{"formula": "Ca2CuN", "sg": "Cmcm", "xc": "r²SCAN", "magnetic moment [μB per formula unit]": 0.00}
{"formula": "Mn2FeNi", "sg": "I-4m2", "xc": "PBEsol", "remark": "doubtful", "magnetic moment [μB per formula unit]": 2.01}